Computed values

| compound | symmetry | system | functional | result |
|---|---|---|---|---|
| MnNi6Zn | P-6m2 | - | MACE-MPA-0 (machine-learned potential) | wavenumber of the lowest-lying optical phonon at the Brillouin zone centre (negative if imaginary) 115.6 cm^-1 |
| Ag1 Hf1 Zn1 Zr1 | P4mm | - | GGA-PBEsol | wavenumber of the lowest-lying optical phonon at the Brillouin zone centre (negative if imaginary) 108.6 cm^-1; ρab (phonon-limited, 300 K) 23.52 μΩ-cm; c-axis electron-phonon resistivity at 300 K 38.04 μΩ-cm; λ 0.323; mean free path le of conduction electrons at 300 K 6.897 nm |
| Co3 Ni1 | Pm3̄m | under 6 GPa pressure | GGA-PBEsol | wavenumber of the lowest-lying optical phonon at the Brillouin zone centre (negative if imaginary) 194.6 cm^-1 |
| Mg1 O6 Zn5 | P31m | - | PET-MAD-S 1.6+D3(BJ) (machine-learned potential) | wavenumber of the lowest-lying optical phonon at the Brillouin zone centre (negative if imaginary) 98.15 cm^-1; average κL at 300 K 30.61 W/m·K; lattice thermal conductivity perpendicular to the c axis at 300 K 28.49 W/m·K; c-axis κ_lat at 300 K 34.85 W/m·K; lattice thermal conductivity (κxx + κyy + κzz)/3 at 300 K with one isotope per element 33.69 W/m·K |